First-principles data

crystal  symmetry  system  functional  remark  result  observed
hexagonal Au3Cr  P6_3/mmc  -  r²SCAN  -  minimum Au–Au interatomic distance 2.85 Å; nearest-neighbour bond length d(Cr–Au) 2.88 Å  -
trigonal SSe3Te2Ti3  P3m1  -  rVV10  -  bulk elastic modulus 36 GPa  -
Tl3Mg2CoF9  P-3m1  -  r2SCAN+U  -  energy above hull (E_hull) 1 meV per atom; ρ 7.17 g/cm³; formation enthalpy with spin-orbit coupling -2.751 eV/atom  -
Ba6AgO2  C2/c  -  HSE  -  formation energy per atom -1.2 eV/atom  -
Sr2TeF2  I4/mmm  -  r²SCAN  -  wavenumber of the lowest-lying optical phonon at the Brillouin zone centre (negative if imaginary) 83.89 cm^-1; isotropic average of the lattice thermal conductivity tensor at 300 K 4.315 W m⁻¹ K⁻¹; 300 K lattice thermal conductivity (LTC) transverse to the c axis 4.966 W m⁻¹ K⁻¹; isotopically pure lattice thermal conductivity κ_pure at 300 K, averaged over x, y and z 4.376 W m⁻¹ K⁻¹  -
trigonal As2BaCa2  P-3m1  -  r2SCAN + spin-orbit coupling  -  spin-orbit splitting energy Δ_0 of the valence band 0.22 eV; magnitude of the valence-band spin splitting 0.00 meV; α (VB spin splitting) 0.00 eV Å; conduction-band spin splitting Δ_c 0.00 meV; linear spin-splitting coefficient of the conduction band 0.00 eV Å  -
rhombohedral AlBr3·6H2O  R-3c  -  r2SCAN+rVV10  -  energy above hull (E_hull) 0.0 meV per atom; cohesive energy 3.64 eV/atom; ρ 2.42 g/cm³  density = 2.54 g/cm³
monoclinic GeLaPt2Sb  P2_1/m  -  r²SCAN  -  Ge 4s orbital occupancy per atom 1.4; germanium 4s band centre (filled states only, Fermi level at zero) -9.12 eV; Ge 4p orbital occupancy per atom 2.8; germanium 4p band centre (filled states only, Fermi level at zero) -3.63 eV; Sb 5s orbital occupancy per atom 1.5; antimony 5s band centre (filled states only, Fermi level at zero) -10.32 eV  -
orthorhombic Ca2MoN4Zn  Pmn2_1  -  r²SCAN  -  powder SHG coefficient 3.84 pm/V; max. d_SHG (all polarizations parallel) 7.14 pm/V; Miller's delta 0.039 pm/V  -
orthorhombic Al2La3Ni2  Pbcm  -  r²SCAN  -  formation energy per atom -0.4 eV/atom  -
tetragonal Rb4SeTe  P4/mmm  -  GGA-PBEsol  doubtful  directional harmonic mean hole mass ⟨1/m_h*⟩⁻¹ 2.392 mₑ  -
tetragonal GaIr2Zn2  P4/mbm  Vac_Zn^{×}, 30-atom supercell  HSE  -  electronic density of states near the Fermi level (within about 0.4 eV) 0.117 states/eV per atom  -
rhombohedral In2MgZn  R-3m  -  r²SCAN  -  Zn 3d orbital occupancy per atom 10; zinc 3d band centre (filled states only, Fermi level at zero) -7.68 eV; In 5s orbital occupancy per atom 1.5; indium 5s band centre (filled states only, Fermi level at zero) -5.24 eV; In 5p orbital occupancy per atom 2.6; indium 5p band centre (filled states only, Fermi level at zero) -3.18 eV  -
RbTlF2  Pmma  4 + 4 superlattice  r2SCAN+rVV10  -  ρ 6.322 g/cm³; mean nearest-neighbour distance 2.574 Å; a-axis length 4.020 Å; unit cell dimension b 3.657 Å; c-axis lattice parameter 23.43 Å; average distance from Tl to its 5 nearest neighbors 2.703 Å  -
rhombohedral HgS2Te3Zn4  R3m  +1% biaxial strain parallel to (0001)  Stillinger-Weber (force field)  -  mean atomic volume 26 A^3/atom  -
monoclinic Co3Fe2Ir2  C2/m  -  r²SCAN  -  zz component of the Fe electric-field-gradient tensor in its principal axis system -1.12 ×10²¹ V/m²  -
trigonal Br6HgNpPb  P-31c  -  r2SCAN+rVV10 shifted to the HSE06 gap  -  calculated energy difference ΔE (absorption onset minus band gap) 0.06 eV; direct optical absorption onset E_onset at 10 μm⁻¹ 1.32 eV; direct contribution to the absorption coefficient at 589 nm 0.20 per μm; ideal solar cell efficiency for a 0.5 μm thick absorber with direct absorption only 19.5 %  -
trigonal MgS5Zn4  P3m1  -  r2SCAN+rVV10  -  net spin moment 0.0 μ_B/atom  -
LuCoC2  Amm2  -  r²SCAN  -  G 108 GPa; modulus of elasticity 272 GPa; Poisson ratio (ν) 0.26; ρ 9.50 g/cm³; bulk modulus 177 GPa; universal anisotropy 0.50  -
tetragonal In5PtRh4  P4/mmm  -  r²SCAN  -  absorptive part of the interband relative permittivity at 0.5 eV 70; absorptive part of the interband relative permittivity at 0.75 eV 31; absorptive part of the interband relative permittivity at 1 eV 18; absorptive part of the interband relative permittivity at 1.25 eV 15; absorptive part of the interband relative permittivity at 1.5 eV 13; absorptive part of the interband relative permittivity at 2 eV 12  -
orthorhombic CaS3Sr2  Immm  -  r2SCAN+rVV10  -  rms vibrational amplitude of S in the a direction at 298 K 0.090 Å; rms displacement of S along the b axis at 298 K 0.092 Å; rms thermal displacement of S atoms parallel to c at 298 K 0.090 Å  -
SrCdMn2Cl8  P2/m  -  r2SCAN+U+rVV10 shifted to the HSE06 gap  -  refractive index n (λ → ∞) 1.80; high-frequency dielectric constant ε_∞ 3.25; real refractive index (589 nm) 1.83; long-wavelength Δn 0.028; optical anisotropy Δn (589 nm) 0.028; Abbe value 36  -
ZrVO4  I41/a  (001) surface, ending in 2 O over ZrV, from the bulk band edges  HSE  -  surface electron affinity 4.4 eV  -
Pm-3m SrHg(100) on Pmn21 Cu2MgSiSe4(010)  -  -  r2SCAN+rVV10 with HSE06 band edges  this method failed a lab check: a barrier's change between two metals on one substrate  n-type Schottky barrier 0.68 eV; p-type Schottky barrier 1.44 eV  -
monoclinic C3Ce2Mo2  C2/m  (100) facet, a half-occupied layer of C termination above Ce  r²SCAN  -  mean of the two principal surface stresses (tension positive) 0.2 N/m  -
tetragonal Au4GaLa2Si3  P-4m2  -  r²SCAN  -  nearest-neighbour bond length d(Au–Si) 2.47 Å; nearest-neighbour bond length d(Au–Ga) 2.58 Å; nearest-neighbour bond length d(La–Si) 3.32 Å  -
Al2(HPO3)3·4H2O  P21  -  r²SCAN  -  energy above hull (E_hull) 2 meV per atom; cohesive energy 4.50 eV/atom; ρ 2.14 g/cm³  -
ZrSiO4  I41/amd  interstitial H next to interstitial H  PBE0  -  ε(+2/0) − E_v 4.24 eV; ε(0/-2) − E_v 5.99 eV  -
In2Ga3Al2Sb7  Imm2  neutral Ga vacancy (site 1 of 3), 28-atom cell  r²SCAN  doubtful  calculated largest energy gap near the Fermi level 0.392 eV  -
tetragonal AsLaTe  P4/nmm  -  r2SCAN+rVV10  -  arsenic 4p band centre (filled states only, Fermi level at zero) -2.13 eV; Te 5s orbital occupancy per atom 1.7; tellurium 5s band centre (filled states only, Fermi level at zero) -10.29 eV; Te 5p orbital occupancy per atom 4.4; tellurium 5p band centre (filled states only, Fermi level at zero) -1.95 eV  -
tetragonal O4Tl3V  I-42m  (101) facet, same orientation, cut at a different position  r²SCAN  perhaps lowered by a distortion  E_surf 0.0 J/m2  -
monoclinic C9H13NO6  P2_1  -  r2SCAN+rVV10  -  zz component of the N electric-field-gradient tensor in its principal axis system -9.72 ×10²¹ V/m²; electric field gradient asymmetry η at the nitrogen nucleus 0.07; absolute value of eQV_zz/h at the nitrogen nucleus 4.80 MHz; highest nuclear quadrupole resonance frequency of nitrogen 3.69 MHz  -